First-principles data

formula	space group	system	theory	result
cubic trimagnesium dinitride	-	-	r2SCAN	Fröhlich polaron constant α of conduction electrons 0.621; conduction-band polaron binding energy 50 meV; polaron-renormalized electron effective mass 0.24 mₑ; effective longitudinal optical phonon frequency 80 meV
C3H4AgN3	Pna21	-	r2SCAN+rVV10	B/G 3.21; speed of longitudinal sound waves 3.89 km s⁻¹; shear sound velocity 1.83 km s⁻¹; average sound velocity 2.06 km s⁻¹; Θ_D 287 K; minimum lattice thermal conductivity 0.92 W/(m·K)
CuGeON	Pmc21	-	r2SCAN	elastic stiffness constant C44 100 GPa; elastic stiffness constant C55 20.3 GPa; elastic stiffness constant C66 41.7 GPa
Fm-3m KCl(100) on P-3m1 CaMg2Sb2(10-11)	-	-	r2SCAN+rVV10 with HSE06 band edges	valence-band edge of KCl above that of CaMg2Sb2 -4.83 eV; conduction-band edge of KCl above that of CaMg2Sb2 0.587 eV
K5PtAuO2	P4/mmm	-	r2SCAN+rVV10	E_hull 86 meV/atom; atomization energy per atom 3.07 eV per atom; D_calc 4.14 g/cm^3; formation energy with SOC -0.796 eV per atom
P3Cl	Cmc21	-	rVV10	wavenumber of the lowest-lying optical phonon at the Brillouin zone centre (negative if imaginary) -133.3 cm^-1
BaCdSbH	P4/nmm	-	r2SCAN+rVV10	B/G 1.66; speed of longitudinal sound waves 3.27 km s⁻¹; shear sound velocity 1.89 km s⁻¹; average sound velocity 2.10 km s⁻¹; Θ_D 213 K; minimum lattice thermal conductivity 0.46 W/(m·K)
MnWO4	P2/c	-	GW (G0W0 from r2SCAN)	theoretical E_g (direct) 3.26 eV; theoretical band gap with SOC 3.13 eV; quasiparticle renormalization factor Z at the VBM 0.70; Z_CBM 0.75
BaAu2Ge2	I4/mmm	-	r2SCAN	total magnetic moment per atom 0.0 μ_B/atom
GaBN2	P-6m2	at 4 GPa	LDA	average volume per atom 11 Å³ per atom
CaFeF4	C2/c	calculated at 300 K	r2SCAN+U	a-axis κ_ph within one 100 nm crystallite 2.8 W/(m·K); intragranular κ_lat along the b axis (grain size 100 nm) 2.1 W/(m·K); phonon thermal conductivity in the c direction inside one 100 nm grain 2.5 W/(m·K)
alpha2-trititanium aluminide	-	wavelength: 633, thickness: 10	PBEsol	smallest principal value of ħω_p 1.59 eV; second-highest principal plasma energy divided by the highest 0.55; reflectance at 633 nm 58 %; −Re(ε)/Im(ε) at a wavelength of 633 nm 0.00; CIELAB L* 80; a* 1